PBEsol predicts that Tl2HgTe2 [P21/m] has a mean distance d_avg of the 6 nearest atoms from the Tl site of 3.212 Å.